First-principles data

[MACE-MPA-0 (machine-learned potential)] Ta2SiC in P63/mmc, #194: elastic tensor component C44 = 164.3 GPa, Poisson's ratio νH in the Hill approximation = 0.283, longitudinal sound velocity vl (polycrystalline) = 5.726 km/s, vt (polycrystal) = 3.149 km/s, Debye temperature from elastic constants = 437.0 K
[HSE06+D3] Sn2Mo2S5Se3 in Cm, #8, atomically thin sheet, 1 layer: energy of cleavage = 0.27 J m⁻²
[r2SCAN+rVV10 shifted to the HSE06 gap] C18H32N8O2 in P-1, #2: refractive index n (λ → ∞) = 1.68, high-frequency dielectric constant = 2.81, refractive index at 589 nm = 1.71, zero-frequency electronic birefringence Δn(0) = 0.244, Δn(589 nm) = 0.284, reciprocal dispersive power = 24
[PBEsol0] caesium tin iodide in I4/mcm, #140: calculated energy gap = 1.25 eV
[r2SCAN] Ta2Sn in I4/mmm, #139: orbital-resolved DOS at EF for Ta 5d (eV⁻¹ per Ta atom) = 0.49, orbital-resolved DOS at EF for Sn 5s (eV⁻¹ per Sn atom) = 0.016, orbital-resolved DOS at EF for Sn 5p (eV⁻¹ per Sn atom) = 0.062
[r2SCAN] Li4Pd3Cu2 in P-1, #2: shear modulus of elasticity = 29 GPa, Young's modulus of elasticity = 77 GPa
[SCAN0] KN3 in R-3m: calculated energy gap = 6.36 eV
[r2SCAN+rVV10 with HSE06 band edges] LuIr2(110)/rhombohedral LaAlO3(11-20) (remark: this method failed a lab check: a barrier's change between two metals on one substrate): n-type SBH = 2.07 eV, p-type SBH = 3.17 eV